With r²SCAN, we obtain for In$_2$GaN$_3$ [P3m1, no. 156] a lowest zone-center optical phonon frequency (negative if imaginary) of 49.41 cm-1.
Calculations on Sn$_2$SSe [I4$_1$/amd, no. 141] (external pressure of 2 GPa) with WC yield a lowest zone-center optical phonon frequency (negative if imaginary) of 49.42 cm-1.
With GGA-PBEsol, we obtain for magnesium germanium phosphide [I$\bar{4}$2d, no. 122] (+0.75% [100]/[001] shear strain) a lowest zone-center optical phonon frequency (negative if imaginary) of 99.19 cm-1.
Calculations on δ-Pd$_2$Al$_3$ ((11$\bar{2}$0)-plane biaxial strain: +2%, cell clamped out of plane) with GGA-PBEsol yield a lowest zone-center optical phonon frequency (negative if imaginary) of 132.1 cm-1.
Calculations on CaLaSe$_2$ [R$\bar{3}$m, no. 166] with SevenNet-l3i5 (machine-learned potential) yield a lowest zone-center optical phonon frequency (negative if imaginary) of 99.19 cm-1.
Calculations on Ca$_2$AgSb [Fm$\bar{3}$m, no. 225] with DFT-LDA yield a lowest zone-center optical phonon frequency (negative if imaginary) of 69.54 cm-1.
With SevenNet-0 (machine-learned potential), we obtain for Pb2AlTaO6 [Fm-3m] (at 4.5 GPa) a lowest zone-center optical phonon frequency (negative if imaginary) of -33.66 cm-1.
Calculations on barium diselenide [I4/mcm, no. 140] with GGA-PBEsol yield a lowest zone-center optical phonon frequency (negative if imaginary) of -50.83 cm-1.
With MACE-MPA-0 (machine-learned potential), we obtain for Hf2NbC3 [P-3m1] a lowest zone-center optical phonon frequency (negative if imaginary) of 116.6 cm-1.
Calculations on SnGe [P3m1, no. 156] (external pressure of 4.5 GPa) with HSE12s yield a lowest zone-center optical phonon frequency (negative if imaginary) of 34.26 cm-1.
With DFT-LDA, we obtain for iron diboride [P6/mmm, no. 191] a lowest zone-center optical phonon frequency (negative if imaginary) of 317.0 cm-1.
Calculations on Sc3Co2Ga [P4/mmm] (-2.4% uniaxial strain along [001]) with GGA-PBEsol yield a lowest zone-center optical phonon frequency (negative if imaginary) of 96.63 cm-1.
Calculations on CdPb$_2$SeTe$_2$ [I$\bar{4}$m2, no. 119] (at the lattice parameters of CdHg$_2$SeTe$_2$) with GGA-PBEsol yield a lowest zone-center optical phonon frequency (negative if imaginary) of -59.15 cm-1.
With GGA-PBEsol, we obtain for RbCdTlCl6 [P312] a lowest zone-center optical phonon frequency (negative if imaginary) of 43.06 cm-1, an average high-frequency dielectric constant of 3.035 and a long-wavelength refractive index n$_∞$ averaged over polarisation directions of 1.742.
Calculations on C3H3BrN2O3 [P21/m] with rVV10 yield a lowest zone-center optical phonon frequency (negative if imaginary) of 38.66 cm-1.
Calculations on KHgInBr$_6$ [P312, no. 149] with GGA-PBEsol yield a lowest zone-center optical phonon frequency (negative if imaginary) of 25.10 cm-1, an average high-frequency dielectric constant of 3.686 and a long-wavelength refractive index n$_∞$ averaged over polarisation directions of 1.920.